DFT results

orthorhombic La4NiO8 (space group No. 65) by r²SCAN+U (remark: has imaginary modes) → largest imaginary phonon frequency -130 1/cm, frequency of the highest phonon mode 709 1/cm, ω_LO,max at Γ 697 1/cm
cubic CsMgPO4·6H2O by DFT (r2SCAN) (remark: has imaginary modes) → largest imaginary phonon frequency -67 1/cm, frequency of the highest phonon mode 3396 1/cm